First-principles data

1. monoclinic CuPt₄Pd₃ in C2/m: DFT (r2SCAN) imaginary part of the interband dielectric function at 3 eV 11, imaginary part of the interband dielectric function at 5 eV 4.4
2. orthorhombic Al₃Zn₂Au₈ in Cmmm: DFT (r2SCAN) imaginary part of the interband dielectric function at 0.5 eV 110, imaginary part of the interband dielectric function at 0.75 eV 75, imaginary part of the interband dielectric function at 1 eV 60, imaginary part of the interband dielectric function at 1.25 eV 37, imaginary part of the interband dielectric function at 1.5 eV 22, imaginary part of the interband dielectric function at 2 eV 12
3. rhombohedral MgY₃Ca₃Te₈ in R3̄m: r2SCAN+rVV10 imaginary part of the interband dielectric function at 3 eV 6.7, imaginary part of the interband dielectric function at 5 eV 10
4. orthorhombic Au₄Pt₃Sr₂ in Fmmm: DFT (r2SCAN) imaginary part of the interband dielectric function at 0.5 eV 21, imaginary part of the interband dielectric function at 0.75 eV 40, imaginary part of the interband dielectric function at 1 eV 34, imaginary part of the interband dielectric function at 1.25 eV 31, imaginary part of the interband dielectric function at 1.5 eV 24, imaginary part of the interband dielectric function at 2 eV 21
5. tetragonal RuMoHf₂ in P4/mmm: DFT (r2SCAN) imaginary part of the interband dielectric function at 0.5 eV 80, imaginary part of the interband dielectric function at 0.75 eV 38, imaginary part of the interband dielectric function at 1 eV 13, imaginary part of the interband dielectric function at 1.25 eV 13, imaginary part of the interband dielectric function at 1.5 eV 14, imaginary part of the interband dielectric function at 2 eV 19
6. MgIn6Sn2 in P-3m1: DFT (r2SCAN) imaginary part of the interband dielectric function at 0.5 eV 205, imaginary part of the interband dielectric function at 0.75 eV 142, imaginary part of the interband dielectric function at 1 eV 116, imaginary part of the interband dielectric function at 1.25 eV 85, imaginary part of the interband dielectric function at 1.5 eV 52, imaginary part of the interband dielectric function at 2 eV 21
7. cubic Mg₂₃La₆P in Fm3̄m: DFT (r2SCAN) imaginary part of the interband dielectric function at 3 eV 11, imaginary part of the interband dielectric function at 5 eV 3.3
8. tetragonal YLaB₁₂ in P4/mmm: DFT (r2SCAN) imaginary part of the interband dielectric function at 0.5 eV 4.1, imaginary part of the interband dielectric function at 0.75 eV 1.3, imaginary part of the interband dielectric function at 1 eV 0.68, imaginary part of the interband dielectric function at 1.25 eV 0.47, imaginary part of the interband dielectric function at 1.5 eV 0.37, imaginary part of the interband dielectric function at 2 eV 0.92
9. monoclinic SnY₃Te₂ in C2/c: r2SCAN+rVV10 imaginary part of the interband dielectric function at 3 eV 8.4, imaginary part of the interband dielectric function at 5 eV 7.9
10. GaSn2Bi in P4/mmm: r2SCAN+rVV10 imaginary part of the interband dielectric function at 0.5 eV 201, imaginary part of the interband dielectric function at 0.75 eV 76, imaginary part of the interband dielectric function at 1 eV 50, imaginary part of the interband dielectric function at 1.25 eV 52, imaginary part of the interband dielectric function at 1.5 eV 41, imaginary part of the interband dielectric function at 2 eV 23
11. L12 AgPt₃: DFT (r2SCAN) imaginary part of the interband dielectric function at 0.5 eV 99, imaginary part of the interband dielectric function at 0.75 eV 100, imaginary part of the interband dielectric function at 1 eV 45, imaginary part of the interband dielectric function at 1.25 eV 35, imaginary part of the interband dielectric function at 1.5 eV 25, imaginary part of the interband dielectric function at 2 eV 17
12. orthorhombic Pt₃Pd in Cmmm: DFT (r2SCAN) imaginary part of the interband dielectric function at 0.5 eV 105, imaginary part of the interband dielectric function at 0.75 eV 65, imaginary part of the interband dielectric function at 1 eV 48, imaginary part of the interband dielectric function at 1.25 eV 37, imaginary part of the interband dielectric function at 1.5 eV 28, imaginary part of the interband dielectric function at 2 eV 20
13. ScTi4N6 in Cmcm: DFT (r2SCAN) imaginary part of the interband dielectric function at 0.5 eV 12, imaginary part of the interband dielectric function at 0.75 eV 16, imaginary part of the interband dielectric function at 1 eV 9.5, imaginary part of the interband dielectric function at 1.25 eV 5.0, imaginary part of the interband dielectric function at 1.5 eV 2.4, imaginary part of the interband dielectric function at 2 eV 2.4
14. cubic Be₄TcTi in F4̄3m: DFT (r2SCAN) imaginary part of the interband dielectric function at 0.5 eV 19, imaginary part of the interband dielectric function at 0.75 eV 37, imaginary part of the interband dielectric function at 1 eV 15, imaginary part of the interband dielectric function at 1.25 eV 13, imaginary part of the interband dielectric function at 1.5 eV 19, imaginary part of the interband dielectric function at 2 eV 36
15. BaCa2Rh in Cmcm: DFT (r2SCAN) imaginary part of the interband dielectric function at 0.5 eV 25, imaginary part of the interband dielectric function at 0.75 eV 32, imaginary part of the interband dielectric function at 1 eV 25, imaginary part of the interband dielectric function at 1.25 eV 21, imaginary part of the interband dielectric function at 1.5 eV 17, imaginary part of the interband dielectric function at 2 eV 14
16. tetragonal PdIr₃Ca₂Si₄ in P4̄m2: DFT (r2SCAN) imaginary part of the interband dielectric function at 0.5 eV 68, imaginary part of the interband dielectric function at 0.75 eV 60, imaginary part of the interband dielectric function at 1 eV 49, imaginary part of the interband dielectric function at 1.25 eV 41, imaginary part of the interband dielectric function at 1.5 eV 27, imaginary part of the interband dielectric function at 2 eV 13
17. Sr2Ni2Zn in C2/c: DFT (r2SCAN) imaginary part of the interband dielectric function at 3 eV 9.1, imaginary part of the interband dielectric function at 5 eV 3.0
18. rhombohedral Al₃C in R3̄m: DFT (r2SCAN) imaginary part of the interband dielectric function at 0.5 eV 29, imaginary part of the interband dielectric function at 0.75 eV 28, imaginary part of the interband dielectric function at 1 eV 21, imaginary part of the interband dielectric function at 1.25 eV 14, imaginary part of the interband dielectric function at 1.5 eV 17, imaginary part of the interband dielectric function at 2 eV 18
19. monoclinic Ni₂La₃Si₄ in C2/m: DFT (r2SCAN) imaginary part of the interband dielectric function at 0.5 eV 57, imaginary part of the interband dielectric function at 0.75 eV 43, imaginary part of the interband dielectric function at 1 eV 29, imaginary part of the interband dielectric function at 1.25 eV 22, imaginary part of the interband dielectric function at 1.5 eV 19, imaginary part of the interband dielectric function at 2 eV 16
20. tetragonal InRh₅Nb₄ in P4/mmm: DFT (r2SCAN) imaginary part of the interband dielectric function at 0.5 eV 67, imaginary part of the interband dielectric function at 0.75 eV 33, imaginary part of the interband dielectric function at 1 eV 29, imaginary part of the interband dielectric function at 1.25 eV 25, imaginary part of the interband dielectric function at 1.5 eV 24, imaginary part of the interband dielectric function at 2 eV 33
21. orthorhombic Pt₅RhNb₆ in Immm: DFT (r2SCAN) imaginary part of the interband dielectric function at 0.5 eV 24, imaginary part of the interband dielectric function at 0.75 eV 21, imaginary part of the interband dielectric function at 1 eV 25, imaginary part of the interband dielectric function at 1.25 eV 32, imaginary part of the interband dielectric function at 1.5 eV 40, imaginary part of the interband dielectric function at 2 eV 34
22. orthorhombic Nb₃Zr in Immm: DFT (r2SCAN) imaginary part of the interband dielectric function at 0.5 eV 81, imaginary part of the interband dielectric function at 0.75 eV 57, imaginary part of the interband dielectric function at 1 eV 49, imaginary part of the interband dielectric function at 1.25 eV 32, imaginary part of the interband dielectric function at 1.5 eV 21, imaginary part of the interband dielectric function at 2 eV 14
23. cubic Pt₄CaGe₁₂ in Im3̄: DFT (r2SCAN) imaginary part of the interband dielectric function at 0.5 eV 137, imaginary part of the interband dielectric function at 0.75 eV 72, imaginary part of the interband dielectric function at 1 eV 58, imaginary part of the interband dielectric function at 1.25 eV 31, imaginary part of the interband dielectric function at 1.5 eV 15, imaginary part of the interband dielectric function at 2 eV 12
24. CaSc4Ag5 in P4/mmm: DFT (r2SCAN) imaginary part of the interband dielectric function at 3 eV 7.3, imaginary part of the interband dielectric function at 5 eV 5.2
25. trigonal Pt₂PdBaSi₂ in P3̄m1: DFT (r2SCAN) imaginary part of the interband dielectric function at 0.5 eV 31, imaginary part of the interband dielectric function at 0.75 eV 35, imaginary part of the interband dielectric function at 1 eV 20, imaginary part of the interband dielectric function at 1.25 eV 12, imaginary part of the interband dielectric function at 1.5 eV 10, imaginary part of the interband dielectric function at 2 eV 12
26. orthorhombic BeYb₂Si₃ in Fmmm: DFT (r2SCAN) imaginary part of the interband dielectric function at 0.5 eV 44, imaginary part of the interband dielectric function at 0.75 eV 37, imaginary part of the interband dielectric function at 1 eV 18, imaginary part of the interband dielectric function at 1.25 eV 16, imaginary part of the interband dielectric function at 1.5 eV 13, imaginary part of the interband dielectric function at 2 eV 14
27. tetragonal CoLiAs in P4/nmm: DFT (r2SCAN) imaginary part of the interband dielectric function at 0.5 eV 39, imaginary part of the interband dielectric function at 0.75 eV 17, imaginary part of the interband dielectric function at 1 eV 12, imaginary part of the interband dielectric function at 1.25 eV 17, imaginary part of the interband dielectric function at 1.5 eV 17, imaginary part of the interband dielectric function at 2 eV 13
28. orthorhombic Al₄PdIrY₂ in Amm2: DFT (r2SCAN) imaginary part of the interband dielectric function at 0.5 eV 48, imaginary part of the interband dielectric function at 0.75 eV 35, imaginary part of the interband dielectric function at 1 eV 24, imaginary part of the interband dielectric function at 1.25 eV 20, imaginary part of the interband dielectric function at 1.5 eV 21, imaginary part of the interband dielectric function at 2 eV 18
29. tetragonal Ga₄Cu₃PdSr₂ in P4̄m2: DFT (r2SCAN) imaginary part of the interband dielectric function at 0.5 eV 73, imaginary part of the interband dielectric function at 0.75 eV 52, imaginary part of the interband dielectric function at 1 eV 40, imaginary part of the interband dielectric function at 1.25 eV 26, imaginary part of the interband dielectric function at 1.5 eV 23, imaginary part of the interband dielectric function at 2 eV 11
30. hexagonal CdBaGe in P6₃/mmc: DFT (r2SCAN) imaginary part of the interband dielectric function at 3 eV 13, imaginary part of the interband dielectric function at 5 eV 6.6
31. tetragonal ordered Hf₀.₅Zr₀.₅Ir₃ in P4/mmm: DFT (r2SCAN) imaginary part of the interband dielectric function at 3 eV 24, imaginary part of the interband dielectric function at 5 eV 15
32. tetragonal IrCoY₂B₂N₂ in P4̄m2: DFT (r2SCAN) imaginary part of the interband dielectric function at 3 eV 11, imaginary part of the interband dielectric function at 5 eV 6.2